Q: What does r2SCAN+rVV10 give for amorphous Ge21Se47S20Te12 (remark: a learned potential made the glass; this method failed its lab check; its conductivities tend to be low)?
A: The κ_AF(600 K) is 0.131 W m⁻¹ K⁻¹.